C12H30I4N2 (#12) was studied in r2SCAN+rVV10 shifted to the HSE06 gap, where its principal refractive index at 589 nm (axis inclined 23° to c) equals 1.69, its nb(589 nm) equals 1.72 and its index of refraction at 12° to the a-axis for a wavelength of 589 nm equals 3.02.
Within r2SCAN+rVV10 shifted to the HSE06 gap, C5H5ClN2 (P21/c) is found to have a principal refractive index at 589 nm (axis inclined 7° to c) of 1.64, a nb(589 nm) of 1.98 and a refractive index at 589 nm nearly normal to the bc plane of 2.07.
Within r2SCAN+rVV10 shifted to the HSE06 gap, In2PoS2 (#109) is found to have a real part of the refractive index at 589 nm with the electric field perpendicular to c of 2.93 and a n (E ∥ c, λ = 589 nm) of 2.89.
Within r2SCAN+rVV10 shifted to the HSE06 gap, PS2F (Pnna) is found to have a refractive index along the a axis at 589 nm of 2.56, a nb(589 nm) of 2.18 and a n (E ∥ c, λ = 589 nm) of 1.80.
Within r2SCAN shifted to the HSE06 gap, CsAcZnO3 (#11) is found to have a principal refractive index at 589 nm (axis inclined 31° to c) of 1.78, an index of refraction at 45° to the a-axis for a wavelength of 589 nm of 1.87 and a nb(589 nm) of 1.87.
Within r2SCAN shifted to the HSE06 gap, K3CeCd2O6 (#12) is found to have a principal refractive index at 589 nm (axis inclined 35° to c) of 1.08, an index of refraction at 29° to the a-axis for a wavelength of 589 nm of 0.46 and a refractive index at 589 nm in a direction 48° from the b axis of 1.91.
Within r2SCAN+rVV10 shifted to the HSE06 gap, C8H6Br4 (#2) is found to have a refractive index at 589 nm in a direction 36° from the b axis of 1.91, an index of refraction at 24° to the a-axis for a wavelength of 589 nm of 1.92 and a principal refractive index at 589 nm (axis inclined 48° to c) of 1.99.
NaLiCeF6 (P-31c) was studied in r2SCAN shifted to the HSE06 gap, where its real part of the refractive index at 589 nm with the electric field perpendicular to c equals 1.55 and its n (E ∥ c, λ = 589 nm) equals 1.48.
RbTlIBr (#123) was studied in r2SCAN shifted to the HSE06 gap with spin–orbit coupling, where its real part of the refractive index at 589 nm with the electric field perpendicular to c equals 2.02 and its n (E ∥ c, λ = 589 nm) equals 2.26.
Within r2SCAN shifted to the HSE06 gap, CdPdF4 (#140) is found to have a real part of the refractive index at 589 nm with the electric field perpendicular to c of 1.70 and a n (E ∥ c, λ = 589 nm) of 1.78.
Within r2SCAN+rVV10 shifted to the HSE06 gap, Na2TlGaBr4 (#10) is found to have a refractive index along the a axis at 589 nm of 2.06, a nb(589 nm) of 2.06 and a refractive index along c* at a wavelength of 589 nm of 2.14.
Measurements on MgGeO3 (phase not stated) find a refractive index of 1.741 (at 589 nm, least principal value). clinopyroxene MgGeO3 (#15) was studied in r2SCAN shifted to the HSE06 gap, where its principal refractive index at 589 nm (axis inclined 39° to c) equals 1.76, its nb(589 nm) equals 1.76 and its index of refraction at 50° to the a-axis for a wavelength of 589 nm equals 1.78.
C17H11Cl2N3Zn (#2) was studied in r2SCAN+rVV10 shifted to the HSE06 gap, where its index of refraction at 36° to the a-axis for a wavelength of 589 nm equals 1.62, its refractive index at 589 nm in a direction 43° from the b axis equals 2.11 and its refractive index at 589 nm in a direction 52° from the b axis equals 2.67.
CeUH2Br4 (#187) was studied in r2SCAN+rVV10 shifted to the HSE06 gap, where its real part of the refractive index at 589 nm with the electric field perpendicular to c equals 2.09 and its n (E ∥ c, λ = 589 nm) equals 1.98.
Al2TeO6 (#136) was studied in r2SCAN shifted to the HSE06 gap, where its real part of the refractive index at 589 nm with the electric field perpendicular to c equals 1.84 and its n (E ∥ c, λ = 589 nm) equals 1.91.
C5H11NO2S (#15) was studied in r2SCAN+rVV10 shifted to the HSE06 gap, where its index of refraction at 31° to the a-axis for a wavelength of 589 nm equals 1.65, its nb(589 nm) equals 1.65 and its principal refractive index at 589 nm (axis inclined 28° to c) equals 1.70.